Electrons in KZn(BH4)Cl2 in P21/m was studied in HSE06 + SOC, where its Seebeck coefficient at 300 K (doping 1e+18 per cm³) equals -424 μV/K, its Seebeck coefficient at 300 K (doping 1e+19 per cm³) equals -232 μV/K, its Seebeck coefficient at 300 K (doping 1e+20 per cm³) equals -79 μV/K and its Seebeck coefficient at 300 K (doping 1e+21 per cm³) equals -22 μV/K.
Within r2SCAN + SOC, CB electrons in In$_{2}$Te$_{3}$ in Imm2 (remark: The undoped crystal's own electrons and holes change the coefficient by 10 μV/K or more up to 10¹⁹ per cm³ at 900 K, and the second set's often at heavier doping and lower temperature too. Those values hang on the gap, and on giving electrons and holes the same relaxation time. r2SCAN usually makes a gap too narrow. HSE06 gives these bands a gap of 0.86 eV) is found to have a Seebeck coefficient at 300 K (doping 1e+18 per cm³) of -223 μV/K, a Seebeck coefficient at 300 K (doping 1e+19 per cm³) of -96 μV/K, a Seebeck coefficient at 300 K (doping 1e+20 per cm³) of -98 μV/K and a Seebeck coefficient at 300 K (doping 1e+21 per cm³) of -43 μV/K.
Positive charge carriers (holes) in Ca$_{2}$MgSbN in P4/mmm was studied in r2SCAN + SOC (remark: The undoped crystal's own electrons and holes change the coefficient by 10 μV/K or more up to 10¹⁹ per cm³ at 300 K, up to 10¹⁹ at 600 K and up to 10²⁰ at 900 K, and the second set's often at heavier doping and lower temperature too. Those values hang on the gap, and on giving electrons and holes the same relaxation time. r2SCAN usually makes a gap too narrow. HSE06 gives these bands a gap of 0.05 eV), where its Seebeck coefficient at 300 K (doping 1e+18 per cm³) equals 76 μV/K, its Seebeck coefficient at 300 K (doping 1e+19 per cm³) equals 154 μV/K and its Seebeck coefficient at 300 K (doping 1e+20 per cm³) equals 44 μV/K.
Positive charge carriers (holes) in ZnSn$_{2}$O$_{5}$ in Cmcm was studied in r2SCAN + SOC, where its Seebeck coefficient at 300 K (doping 1e+18 per cm³) equals 701 μV/K, its Seebeck coefficient at 300 K (doping 1e+19 per cm³) equals 503 μV/K and its Seebeck coefficient at 300 K (doping 1e+20 per cm³) equals 306 μV/K.
Within r2SCAN + SOC, holes in Mg2TeSe in Cm is found to have a Seebeck coefficient at 300 K (doping 1e+18 per cm³) of 604 μV/K, a Seebeck coefficient at 300 K (doping 1e+19 per cm³) of 407 μV/K, a Seebeck coefficient at 300 K (doping 1e+20 per cm³) of 216 μV/K and a Seebeck coefficient at 300 K (doping 1e+21 per cm³) of 35 μV/K.
CB electrons in SrGa$_{2}$As$_{2}$ in P2/m was studied in HSE06 + SOC, where its Seebeck coefficient at 300 K (doping 1e+18 per cm³) equals -265 μV/K, its Seebeck coefficient at 300 K (doping 1e+19 per cm³) equals -108 μV/K, its Seebeck coefficient at 300 K (doping 1e+20 per cm³) equals -88 μV/K and its Seebeck coefficient at 300 K (doping 1e+21 per cm³) equals -42 μV/K.
Within r2SCAN + SOC, positive charge carriers (holes) in HgCd$_{4}$O$_{5}$ in C2/m (remark: The undoped crystal's own electrons and holes change the coefficient by 10 μV/K or more up to 10²¹ per cm³ at 300 K, up to 10²¹ at 600 K and up to 10²¹ at 900 K, and the second set's often at heavier doping and lower temperature too. Those values hang on the overlap, and on giving electrons and holes the same relaxation time. r2SCAN can close a real gap) is found to have a Seebeck coefficient at 300 K (doping 1e+18 per cm³) of 37 μV/K, a Seebeck coefficient at 300 K (doping 1e+19 per cm³) of 40 μV/K, a Seebeck coefficient at 300 K (doping 1e+20 per cm³) of 63 μV/K and a Seebeck coefficient at 300 K (doping 1e+21 per cm³) of 110 μV/K.
Within r2SCAN + SOC, CB electrons in Zn$_{7}$P$_{10}$ in Fdd2 is found to have a Seebeck coefficient at 300 K (doping 1e+18 per cm³) of -483 μV/K, a Seebeck coefficient at 300 K (doping 1e+19 per cm³) of -290 μV/K and a Seebeck coefficient at 300 K (doping 1e+20 per cm³) of -131 μV/K.
Within HSE06 + SOC, positive charge carriers (holes) in BiMg$_{2}$AlO$_{6}$ in R3 is found to have a Seebeck coefficient at 300 K (doping 1e+18 per cm³) of 756 μV/K, a Seebeck coefficient at 300 K (doping 1e+19 per cm³) of 558 μV/K, a Seebeck coefficient at 300 K (doping 1e+20 per cm³) of 361 μV/K and a Seebeck coefficient at 300 K (doping 1e+21 per cm³) of 177 μV/K.
Positive charge carriers (holes) in Sr$_{3}$P$_{3}$N$_{7}$ in P2/c was studied in r2SCAN + SOC, where its Seebeck coefficient at 300 K (doping 1e+18 per cm³) equals 655 μV/K, its Seebeck coefficient at 300 K (doping 1e+19 per cm³) equals 457 μV/K, its Seebeck coefficient at 300 K (doping 1e+20 per cm³) equals 262 μV/K and its Seebeck coefficient at 300 K (doping 1e+21 per cm³) equals 83 μV/K.
Within r2SCAN + SOC, electrons in GaGeAsSe in P3m1 (remark: The undoped crystal's own electrons and holes change the coefficient by 10 μV/K or more up to 10¹⁸ per cm³ at 900 K, and the second set's often at heavier doping and lower temperature too. Those values hang on the gap, and on giving electrons and holes the same relaxation time. r2SCAN usually makes a gap too narrow. HSE06 gives these bands a gap of 1.10 eV) is found to have a Seebeck coefficient at 300 K (doping 1e+18 per cm³) of -472 μV/K, a Seebeck coefficient at 300 K (doping 1e+19 per cm³) of -279 μV/K, a Seebeck coefficient at 300 K (doping 1e+20 per cm³) of -124 μV/K and a Seebeck coefficient at 300 K (doping 1e+21 per cm³) of -47 μV/K.
Within HSE06 + SOC, positive charge carriers (holes) in Ba$_{2}$SrCaSb$_{2}$O in Immm is found to have a Seebeck coefficient at 300 K (doping 1e+18 per cm³) of 376 μV/K, a Seebeck coefficient at 300 K (doping 1e+19 per cm³) of 192 μV/K and a Seebeck coefficient at 300 K (doping 1e+20 per cm³) of 58 μV/K.